DFT-r2SCAN predicts that the point defect Cu(i) in monoclinic Sr4Zr4O11 in Pm has a volume that one added Cu atom takes up of 10.9 Å³ and a change of the cell's net moment with one Cu atom added of 0.00 μB.